We ran DFT-r2SCAN on Be26PdSe27 [F-43m, cubic] and found that its cell volume (Z = 4) is 3774 Å³ and its volume per atom is 17.47 Å³.

We ran PET-OMAD-S+D3(BJ) (machine-learned potential) on Bi2S3 [R-3m, rhombohedral] and found that its cell volume (hexagonal axes, 15 atoms) is 361.2 Å³.